Computed values

Crystal & Symmetry & System & Method & Remark & Result \\
\hline
BiMnAlO5 & Pbam & - & r²SCAN+U & - & shortest Al–O bond length 1.82 angstrom; shortest Mn–O bond length 1.90 angstrom; shortest Bi–O bond length 2.39 angstrom \\
CuAu5 & P-62m & - & DFT-r2SCAN & - & ΔE$_{f}$ 0.01 eV per atom \\
(210) BaKAsO$_{4}$ surface & Pnma & - & r²SCAN+rVV10 & - & surface energy γ 0.65 J/m2 \\
Fe$_{2}$BaNaF$_{9}$ & P2$_{1}$/c & - & r²SCAN+U and HSE06 & - & frequency of the highest polar LO mode 602 cm-1 \\
Ca2NI & P63/mmc & - & DFT-r2SCAN & - & mean atomic volume 22.8 Å3/atom \\
Ca2CuZn2P3 & P63/mmc & - & r²SCAN+rVV10 & - & ΔE$_{f}$ -0.91 eV per atom \\
GaZn$_{2}$O$_{2}$N & Cmc2$_{1}$ & - & DFT-HSE06 & - & computed E$_{g}$^dir 2.61 eV; computed electronic band gap E$_{g}$ with SOC included 2.60 eV; calculated density 5.79 g/cm³; ΔE vs. competing phases 19 meV atom⁻¹ \\
TiCaGe$_{2}$O$_{7}$ & C2 & - & DFT-HSE06 & - & computed energy band gap 4.95 eV \\
SrFeIrO5 & P-1 & - & r²SCAN+U & - & mean force-constant self-term for Sr 114 N/m; mean force-constant self-term for Fe 315 N/m; mean force-constant self-term for Ir 628 N/m; mean force-constant self-term for O 210 N/m \\
Fm-3m MnS(100) on I4/mmm Ba2ZrS4(001) & - & - & r²SCAN+rVV10 with HSE06 band edges & - & VBO (MnS relative to Ba$_{2}$ZrS$_{4}$) 1.10 eV; CBO (MnS relative to Ba$_{2}$ZrS$_{4}$) 2.56 eV \\
InAlSb2 & P-4m2 & Cr on In's site, in the growth that favours it most & r²SCAN+rVV10 with HSE06 band edges & - & formation energy (charge +1, Fermi level at VBM) 1.52 eV; formation energy (charge 0, Fermi level at VBM) 1.37 eV; formation energy (charge -1, Fermi level at VBM) 1.90 eV; formation energy (charge -2, Fermi level at VBM) 3.07 eV \\
Si3Sb4 & Fd-3m & - & SCAN & - & mean atomic volume 25.9 Å3/atom \\
AgB$_{3}$O$_{5}$ & Pna2$_{1}$ & - & DFT-r2SCAN & signs depend on the cell's orientation & r51 Pockels coefficient 0.93 pm/V; r13 Pockels coefficient 0.74 pm/V; r33 Pockels coefficient 0.50 pm/V; r42 Pockels coefficient -0.47 pm/V; r23 Pockels coefficient 0.41 pm/V \\
LaSrSe$_{2}$F & P4/nmm & - & r²SCAN+rVV10 shifted to the HSE06 gap & - & computed absorption edge offset above E$_{g}$ 0.05 eV; direct optical absorption onset E$_{onset}$ at 10 μm⁻¹ 3.07 eV; α at 589 nm (direct transitions only) 0.40 per μm; photovoltaic efficiency limit of a 0.5 μm film from direct optical transitions 11.0 % \\
PtPd$_{3}$Ge$_{4}$ & Pm & - & DFT-r2SCAN & - & shear elastic modulus 56.3 GPa; E 149 GPa; Poisson's ratio ν 0.32; calculated density 10.3 g/cm³; hydrostatic bulk modulus 141 GPa; universal elastic anisotropy index 0.81 \\
Zn$_{2}$Au$_{2}$MgBa & C2/m & point defect $\mathrm{O_{i}}^{0}$, 24-atom cell & MS-B86bl & - & electronic density of states near the Fermi level (within about 0.4 eV) 0.364 states/eV per atom \\